Calculated properties

Compound; Space group; Theory; Average phonon linewidth-to-frequency ratio at room temperature from the Boltzmann transport equation with HSE06 [%]
rhombohedral AuCrTe2; #160; Boltzmann equation in the hybrid HSE06; 21.18